{"formula": "Ca4OCl6", "sg": "P63mc", "xc": "r2SCAN", "electron density of states mass [m_e]": 5.0, "effective density of conduction states at 300 K [per cm³]": 2.8e+20, "distance to the next conduction band [eV]": 0.00, "hole mass [m_e]": 8.4, "hole density of states mass [m_e]": 10, "effective density of valence states at 300 K [per cm³]": 8e+20}
{"formula": "EuB2S4", "sg": "#14", "xc": "r2SCAN", "field gradient Vzz (Eu) [×10²¹ V/m²]": -6.63, "field gradient's asymmetry (Eu)": 0.34, "quadrupole coupling size (Eu) [MHz]": 145, "highest NQR line (Eu) [MHz]": 42.5}
{"formula": "TlCdLa", "sg": "#194", "xc": "r2SCAN", "states at the Fermi level [per eV per atom]": 0.49}
{"formula": "Tl3LiF6", "sg": "#225", "xc": "r2SCAN", "highest phonon frequency [cm-1]": 468, "mean phonon frequency [cm-1]": 174, "Debye temperature of the mean phonon frequency [K]": 334, "widest phonon gap [cm-1]": 18, "zero point energy [meV/atom]": 32.4, "isochoric specific heat at 298 K [J/(g K)]": 0.313}
{"formula": "Pt3Sc2Y", "sg": "#123", "xc": "r2SCAN", "elastic constant (C11) [GPa]": 188, "elastic constant (C12) [GPa]": 108, "elastic constant (C13) [GPa]": 115, "elastic constant (C33) [GPa]": 203, "elastic constant (C44) [GPa]": 43.5, "elastic constant (C66) [GPa]": 51.2}
{"formula": "Fr2Ag3Cl5", "sg": "C2/m", "case": "on the lattice of Fr2Na3Cl5", "xc": "PET-MAD-S 1.6 (machine-learned potential)", "lowest optical phonon at the zone centre (negative if imaginary) [cm⁻¹]": -34.29}
{"formula": "Sn5SrSe6", "sg": "#12", "xc": "r2SCAN+rVV10", "energy above hull [meV/atom]": 57, "cohesive energy [eV/atom]": 3.70, "density [g/cm³]": 5.78, "formation energy with spin-orbit coupling [eV/atom]": -0.730}
{"formula": "MnCs2O4", "sg": "#9", "xc": "r2SCAN+U", "effective density of valence states at 300 K [per cm³]": 8.7e+20, "distance to the next valence band of its spin [eV]": 0.00, "distance to the valence top of the other spin [eV]": 1.47}
{"formula": "TaHf2S4Se2", "sg": "#164", "case": "Cl at the S position (site 2 of 2), sublattice concentration 1/16", "xc": "PET-OMat-S (machine-learned potential)", "remark": "doubtful: it includes the strain energy of another functional's geometry", "substitution energy [eV]": -0.25}
{"formula": "Pd2NbTe3", "sg": "#11", "xc": "r2SCAN+rVV10", "states at the Fermi level [per eV per atom]": 0.47}
{"formula": "NaGeSbO5", "sg": "#15", "xc": "r2SCAN", "electronic permittivity": 3.29, "ionic permittivity": 6.07, "refractive index": 1.81, "birefringence": 0.057, "reflectance below the gap": 0.084, "electronic polarisability [Å³ per formula unit]": 10.2}
{"formula": "Cs3B6H12Se4Br", "sg": "#186", "case": "B-on-Se antisite", "xc": "HSE06", "transition level above valence band (+1/0) [eV]": 2.62, "transition level below conduction band (+1/0) [eV]": 3.00, "transition level above valence band (0/-1) [eV]": 2.97, "transition level below conduction band (0/-1) [eV]": 2.65}
{"formula": "CrSrF5", "sg": "#15", "xc": "r2SCAN+U", "bulk modulus [GPa]": 69}
{"formula": "W3TaTi2", "sg": "#65", "xc": "revTPSS", "density of states within about 0.2 eV of the Fermi level [states/eV per atom]": 1.317}
{"formula": "In3Pt2Ca2Ge", "sg": "#8", "xc": "r2SCAN", "unscreened plasma energy of free electrons [eV]": 4.45, "least unscreened plasma energy over polarisations [eV]": 4.00, "lowest plasmon [eV]": 12.42, "plasmonic quality −ε1/ε2 at 633 nm": 0.15, "sunlight absorbed by an opaque piece [%]": 42, "daylight through a 10 nm film [%]": 30}
{"formula": "Ir3Hf2Ca", "sg": "#123", "xc": "r2SCAN", "permittivity at 633 nm (ε1)": -5.5, "permittivity at 633 nm (ε2)": 14}